First-principles data

antifluorite Li₂Te (Fm3̄m, #225) | r2SCAN | theoretical minimum direct band gap 3.784 eV